First-principles data

We ran r²SCAN on the (110) face of BaPdGa [P213] and found that its Ead of C using r²SCAN is 2.956 eV, its CH3 adsorption energy (r2SCAN) is 0.41 eV and its E_ads(C) − E_ads(CH3) (r²SCAN) is 2.54 eV.